DFT results

At the r2SCAN level, Zr₃IrAl₃ (Cmcm, orthorhombic) shows a cell volume V (28 atoms) of 520.8 Å³.

According to r2SCAN, LuPt₅P (P4/mmm, tetragonal) has a cell volume V (Z = 1) of 112.6 Å³.

At the rVV10 level, Sn₄H₆Cl₁₀Si₄ (P-1, triclinic) shows a cell volume V of 586.6 Å³ and a number of formula units Z of 1.

At the r2SCAN+rVV10 level, Sr₃B₂N₄ (Pm-3m, cubic) shows a cell volume V (Z = 3) of 440.1 Å³ and a volume per atom of 16.30 Å³.

At the r2SCAN level, CdHg2In3Sb3S3 (Cm) shows a cell volume V of 740.3 Å³ and a number of atoms in the cell of 24.

According to PBEsol, GaTaO4 (Pna21) has a cell volume V (24 atoms) of 256.3 Å³.

According to PBEsol, LiZn2AlO4 (I-42m) has a cell volume V of 174.6 Å³ and a number of atoms in the cell of 16.

According to vdW-DF2, Na₃Ag₃Sb₂ (R-3m, rhombohedral) has a cell volume V (hexagonal axes, Z = 3) of 681.4 Å³.

At the r2SCAN level, Pd₅Li₂Sb (I4/mmm, tetragonal) shows a cell volume V of 233.9 Å³, a number of atoms in the cell of 16 and a volume per atom of 14.62 Å³.

At the r2SCAN level, BaIn₂Se₄ (I422, tetragonal) shows a cell volume V of 446.5 Å³, a number of formula units Z of 2 and a volume per atom of 31.89 Å³.

According to r2SCAN, SrCa₂H₆ (Pnma, orthorhombic) has a cell volume V (36 atoms) of 459.4 Å³.

At the r2SCAN level, MoRu₂B₄ (Immm, orthorhombic) shows a cell volume V (14 atoms) of 129.4 Å³ and a volume per atom of 9.240 Å³.

At the PET-OMAD-S (machine-learned potential) level, Heusler ScPd₂Sn shows a cell volume V (16 atoms) of 273.3 Å³ and a volume per atom of 17.08 Å³.

According to r2SCAN, LaMoN₃ (C2/c, monoclinic) has a cell volume V (40 atoms) of 653.6 Å³.

According to LDA, Sr2HfRuO6 (P4/mmm) (remark: doubtful) has a cell volume V (10 atoms) of 124.3 Å³.

According to PBE, LiHgC₁₂ (P6/mmm, hexagonal) (remark: doubtful: it relaxed to a cell whose proportions differ from the given one's by over 8%) has a cell volume V of 186.6 Å³ and a number of atoms in the cell of 14.